Simulation summary

According to GGA-PBEsol, TiCoNiSi6 (space group Imm2) has a volume of the unit cell (Z = 2) of 245.7 Å³. According to GGA-PBEsol, Sc4V23NiGe24 (space group C2) has a volume of the unit cell of 1523 Å³, a number of formula units Z of 2 and a volume per atom of 14.64 Å³. According to MACE-MPA-0 (machine-learned potential), In2Al2NAs3 (space group Pmm2) has a volume of the unit cell (8 atoms) of 178.2 Å³. At the GGA-PBEsol level, GaAl3As4 (space group P-3m1) shows a volume of the unit cell of 146.1 Å³, a number of formula units Z of 1 and a volume per atom of 18.27 Å³. At the r²SCAN level, Sc2NiInO6 (space group R3) shows a volume of the unit cell (hexagonal axes, 30 atoms) of 341.0 Å³. At the PBE+D3 level, In2Ga2PSbAs2 (space group C2) shows a volume of the unit cell of 429.5 Å³, a number of formula units Z of 2 and a volume per atom of 26.84 Å³. At the HISS level, ordered SnS1.75Te0.25 (space group R3m) shows a volume of the unit cell (hexagonal axes, 36 atoms) of 879.1 Å³. According to OFR2, Sn2Ge5Si (space group Pmm2) has a volume of the unit cell of 200.1 Å³ and a number of formula units Z of 1.